Simulation summary

With DFT-HSE06, we obtain for TiSiC2 [P3m1] (at 3 GPa) a calculated energy band gap of 1.70 eV.
With DFT-r2SCAN, we obtain for monoclinic Ac<sub>2</sub>NTeI [C2/m, No. 12] a static dielectric constant ε<sub>0</sub> of 14.2.
With DFT-r2SCAN, we obtain for cubic InAgScY [F-43m, No. 216] a cell volume per atom of 23.4 A^3/atom.
Calculations on hexagonal GaTi<sub>2</sub> [P6<sub>3</sub>/mmc, No. 194] with DFT-r2SCAN yield an interband contribution to ε<sub>2</sub> at 3 eV of 16 and an interband contribution to ε<sub>2</sub> at 5 eV of 7.2.
Calculations on monoclinic In<sub>3</sub>Cu<sub>2</sub>Y<sub>2</sub> [C2/m, No. 12] with DFT-r2SCAN (remark: metallic, and in good metals electrons carry most of the heat) yield a K/μ of 1.88, a longitudinal speed of sound of 4.34 km s⁻¹, a transverse acoustic velocity of 2.42 km s⁻¹, a v<sub>m</sub> of 2.69 km s⁻¹, a Debye characteristic temperature of 289 K and a minimum lattice thermal conductivity of 0.66 W m⁻¹ K⁻¹.
With DFT-r2SCAN, we obtain for Sc4C2SBr [R-3m] a ΔH<sub>f</sub> of -1.39 eV per atom.
With DFT-r2SCAN, we obtain for Y5Zn2Te2 [Cmce] a width of the magnon spectrum of 147 meV.
Calculations on tetragonal SnGe<sub>2</sub>Si<sub>5</sub> [P-42m, No. 111] ([001] axis strained uniaxially by +1%) with PBEsol on HSE06 bands + spin-orbit coupling (remark: doubtful) yield a μ<sub>n</sub> (directional avg., T = 300 K) of 3771 cm²/Vs, a μ<sub>n</sub> (∥ stress, 300 K) of 2806 cm²/Vs and an average μ<sub>e</sub> perpendicular to the stress direction at T = 300 K of 4253 cm²/Vs.
Calculations on NbV3Mn4 [Pmmm] with r²SCAN + spin-orbit coupling yield a spin magnetization μ₀M of 0.19 T.
Calculations on tetragonal ZnCuY<sub>2</sub> [P4/mmm, No. 123] with MACE-MPA-0 (machine-learned potential) yield a cell volume per atom of 22.1 A^3/atom.
Calculations on MgCu2-type V<sub>2</sub>Zr with B3LYP yield a m<sub>spin</sub>(V) of 1.72 μB.
With DFT-r2SCAN, we obtain for Cu3Au-type Zn<sub>3</sub>Mn a ħω_p (intraband, unscreened) of 4.49 eV, a lowest plasmon energy of 13.87 eV, a LSPR quality factor −ε′/ε″ (λ = 633 nm) of 0.08, an absorptance averaged over the solar spectrum in the opaque limit of 38 %, a daylight transmittance of a 10 nm film of 16 % and an average interband dielectric loss factor ε″ over the 800–2500 nm band of 34.
With DFT-r2SCAN, we obtain for a (101)-oriented tetragonal Pt<sub>4</sub>Pd<sub>3</sub>Fe surface [I4/mmm, No. 139] (top layer half a plane of Fe, then Pt) an out-of-plane displacement of outer iron atoms (positive away from the slab centre) of -0.27 Å.
Calculations on tetragonal Be<sub>5</sub>Se<sub>2</sub>Te<sub>3</sub> [I-4m2, No. 119] with MS2 yield a cell volume per atom of 20.0 A^3/atom.
With DFT-r2SCAN, we obtain for tetragonal ZnAu<sub>2</sub>Cu [P4/mmm, No. 123] a spectral position of the reflectivity minimum of 420 nm and a reflectance at the local minimum of the reflection spectrum of 48 %.
Calculations on RuO4 [C2/c] with r²SCAN+rVV10 shifted to the HSE06 gap yield an index of refraction for 589 nm light polarized perpendicular to the bc-plane of 2.48, an index of refraction along b at a wavelength of 589 nm of 2.49 and a refractive index along the c axis at 589 nm of 2.50.
Calculations on orthorhombic Ir<sub>5</sub>NiY<sub>6</sub> [Cmmm, No. 65] with DFT-r2SCAN yield a net spin moment μ<sub>S</sub> from a spin-orbit calculation of 0.72 μB per formula unit.
With DFT-r2SCAN, we obtain for monoclinic Sc<sub>2</sub>La<sub>3</sub>S<sub>7</sub> [Cm, No. 8] (remark: metallic, and in good metals electrons carry most of the heat) a K/μ of 2.12, a longitudinal speed of sound of 5.41 km s⁻¹, a transverse acoustic velocity of 2.91 km s⁻¹, a v<sub>m</sub> of 3.25 km s⁻¹, a Debye characteristic temperature of 338 K and a minimum lattice thermal conductivity of 0.76 W m⁻¹ K⁻¹.
With HSEsol, we obtain for monoclinic KB<sub>3</sub>O<sub>5</sub> [P2<sub>1</sub>/c, No. 14] a calculated smallest direct band-gap energy E<sub>g</sub>,dir of 6.97 eV.
With DFT-PBEsol, we obtain for tetragonal Rh<sub>5</sub>VMg<sub>2</sub>B<sub>2</sub> [P4/mbm, No. 127] (remark: the magnetic order is undecided) a net spin moment of 0.00 Bohr magnetons per atom.
With r²SCAN with HSE06 band edges, we obtain for the O<sub>i</sub> defect in triclinic ZrHf<sub>3</sub>O<sub>8</sub> [P1, No. 1] a zero-phonon line (ZPL) for electron capture at q = 0 of 3.17 eV and a classical electron capture barrier for charge state 0 of 0.00 eV.
With r²SCAN + spin-orbit coupling, we obtain for electrons as charge carriers in beta-FeP<sub>4</sub> (remark: The undoped crystal's own electrons and holes change the coefficient by 10 μV/K or more up to 10¹⁸ per cm³ at 900 K, and the second set's often at heavier doping and lower temperature too. Those values hang on the gap, and on giving electrons and holes the same relaxation time. r2SCAN usually makes a gap too narrow) an absolute Seebeck coefficient S(T = 300 K) at doping level N = 1e+18 cm⁻³ of -594 uV/K, an absolute Seebeck coefficient S(T = 300 K) at doping level N = 1e+19 cm⁻³ of -400 uV/K, an absolute Seebeck coefficient S(T = 300 K) at doping level N = 1e+20 cm⁻³ of -227 uV/K and an absolute Seebeck coefficient S(T = 300 K) at doping level N = 1e+21 cm⁻³ of -90 uV/K.
With r²SCAN+U, we obtain for orthorhombic Ru<sub>3</sub>FeO<sub>6</sub> [Cmmm, No. 65] a μ<sub>0M</sub> of 0.18 T and a spin polarization at the Fermi level of 43 %.
Calculations on monoclinic Nb<sub>2</sub>FeO<sub>6</sub> [P2<sub>1</sub>/c, No. 14] with r²SCAN+U yield an energy above the convex hull of 49 meV atom⁻¹ and a calculated density of 5.04 g/cm³.
Calculations on electrons as charge carriers in tetrarooseveltite (BiAsO<sub>4</sub>) with r²SCAN + spin-orbit coupling yield an absolute Seebeck coefficient S(T = 300 K) at doping level N = 1e+18 cm⁻³ of -570 uV/K, an absolute Seebeck coefficient S(T = 300 K) at doping level N = 1e+19 cm⁻³ of -373 uV/K, an absolute Seebeck coefficient S(T = 300 K) at doping level N = 1e+20 cm⁻³ of -187 uV/K and an absolute Seebeck coefficient S(T = 300 K) at doping level N = 1e+21 cm⁻³ of -57 uV/K.
With r²SCAN+rVV10, we obtain for trigonal TaUCsS<sub>6</sub> [P312, No. 149] an electron eff. mass (ab plane) of 43 m_e.
Calculations on monoclinic MoNb<sub>3</sub>As<sub>6</sub> [Cm, No. 8] (under 9 GPa pressure) with DFT-r2SCAN yield a lattice constant a of 13.28 Å, a lattice constant b of 3.250 Å, a length of lattice vector c of 9.713 Å, a calculated density of 7.866 g/cm³, an average nearest-neighbor distance of 2.521 Å and a minimum first-shell distance around Nb of 2.523 Å.
Calculations on Tl3PaPu3Se8 [R-3m] with r²SCAN+rVV10 yield an average electron effective mass of 33.00 m_e.
With DFT-r2SCAN, we obtain for orthorhombic WTmC<sub>2</sub> [Pnma, No. 62] a closest W–C contact distance of 2.00 Å and a closest Tm–C contact distance of 2.42 Å.
Calculations on tetragonal SnGa<sub>2</sub>Ag<sub>2</sub> [P4/mbm, No. 127] with DFT-r2SCAN yield a closest Ag–Ga contact distance of 2.74 Å and a closest Sn–Sn contact distance of 3.08 Å.
Calculations on BaLaNi2Ge4 [Amm2] with DFT-r2SCAN yield an elastic constant C<sub>11</sub> of 153 GPa, an elastic constant C<sub>12</sub> of 47.1 GPa, an elastic constant C<sub>13</sub> of 62.1 GPa, an elastic constant C<sub>22</sub> of 124 GPa, an elastic constant C<sub>23</sub> of 58.8 GPa and an elastic constant C<sub>33</sub> of 127 GPa.
With r²SCAN+rVV10 with HSE06 band edges, we obtain for P63mc CdS(10-10) on P42/mnm TiO2(110) a valence band offset E<sub>v</sub>(film) − E<sub>v</sub>(substrate) of 1.40 eV and a conduction band offset E<sub>c</sub>(film) − E<sub>c</sub>(substrate) of 0.217 eV.